crystal; space group; case; method; result
cubic perovskite NdAlO3; Pm-3m; electrons; HSE06; "Seebeck coefficient at 900 K (doping 1e+18 per cm³) -581 μV/K; Seebeck coefficient at 900 K (doping 1e+19 per cm³) -384 μV/K; Seebeck coefficient at 900 K (doping 1e+20 per cm³) -196 μV/K; Seebeck coefficient at 900 K (doping 1e+21 per cm³) -62 μV/K"
C10H22O4SeSn2; P-1; -; r2SCAN+rVV10; "elastic constant (C45) -0.1 GPa; elastic constant (C46) -1.3 GPa; elastic constant (C56) 0.1 GPa"
PrOBr; P4/nmm; at 300 K; r2SCAN+rVV10; "lattice thermal conductivity within one 100 nm grain (a) 6.2 W/(m K); lattice thermal conductivity within one 100 nm grain (b) 6.2 W/(m K); lattice thermal conductivity within one 100 nm grain (c) 1.7 W/(m K)"
AgPbBi₃Te₃; Pm-3m, cubic; -; r2SCAN+rVV10; net magnetic moment 0.0 μB per atom
La₂Ni₄GeSb₃(112) slab; P-4m2, tetragonal; NM calculation; r2SCAN; work function 4.0 eV
alpha-Bi2O2(SeO3); Aem2; N on O's site, site 8d at 0.42 0.15 0.17; r2SCAN+rVV10 with HSE06 band edges; "transition level above valence band (+1/0) 0.77 eV; transition level below conduction band (+1/0) 3.29 eV; transition level above valence band (0/-1) 1.08 eV; transition level below conduction band (0/-1) 2.98 eV"
CsLaCoCl₆; C2, monoclinic; -; r2SCAN+U+rVV10; computed least direct gap 3.67 eV
Y₄Ru₃Au; P4/mmm, tetragonal; -; r2SCAN; "unscreened plasma energy of free electrons 4.50 eV; least unscreened plasma energy over polarisations 4.41 eV; lowest plasmon 11.46 eV; plasmonic quality −ε1/ε2 at 633 nm 0.39; sunlight absorbed by an opaque piece 40 %; daylight through a 10 nm film 36 %"